When Ti4Nb4Re4Hg3 [I4/mmm, tetragonal] is calculated with r2SCAN, the bulk modulus is 160 GPa.
When NaLa4Pd15 [R-3m, rhombohedral] is calculated with r2SCAN, the calculated band gap is 0.00 eV.
We ran r2SCAN+rVV10 on C24H18N4 [P-1, triclinic] and found that its electron density of states mass is 4.0 m_e, its effective density of conduction states at 300 K is 2e+20 per cm³, its distance to the next conduction band is 0.75 eV, its hole mass is 14 m_e, its hole density of states mass is 11 m_e and its effective density of valence states at 300 K is 8.6e+20 per cm³.
When NaLiIrCl6 [P-31c, trigonal] is calculated with r2SCAN, the magnetisation is 0.057 T and the spin polarisation at Fermi level is -100 %.
When ZnPdO3 [R-3, rhombohedral] (at 600 K) is calculated with r2SCAN, the frequency below which heat is carried in 100 nm grains (50%) is 83 cm-1 and the frequency below which heat is carried in 100 nm grains (90%) is 210 cm-1.
We ran r2SCAN on Sr3B2S6 [C2/c, monoclinic] and found that its hole mass (at 29° from c) is 0.76 m_e and its hole mass (along b) is 1.2 m_e.
When ZnS [P3m1] is calculated with r2SCAN, the energy above hull is 0.0 meV/atom, the cohesive energy is 3.19 eV/atom and the density is 4.13 g/cm³. Measurements on ZnS (α, hexagonal, P63mc) find a density of 3.98 g/cm³. Measurements on ZnS (β, F-43m) find a cohesive energy of 3.17 eV per atom (298 K).
When InWO2 [C2/m] is calculated with r2SCAN+U, the bulk modulus is 94 GPa.
We ran PBEsol+DMFT on Sc3NbO [Pm-3m] and found that its largest lasting moment of a d shell in the paramagnet is 0.454 μB, its largest instantaneous moment of a d shell is 1.882 μB and its mass enhancement of the quasiparticles is 1.150.
When AgRhSe4 [P2/m, monoclinic] is calculated with r2SCAN, the mean Bader charge (Ag) is 0.40 e, the mean Bader charge (Rh) is 0.33 e and the mean Bader charge (Se) is -0.18 e.
We ran r2SCAN+D3(BJ) on Nb2TiN3 [Immm, orthorhombic] and found that its density of states within about 0.2 eV of the Fermi level is 0.411 states/eV per atom.
We ran r2SCAN on LaRhIn [P-62m] and found that its reflectance (450 nm) is 54 %, its reflectance (550 nm) is 53 %, its reflectance (633 nm) is 51 % and its reflectance (650 nm) is 49 %.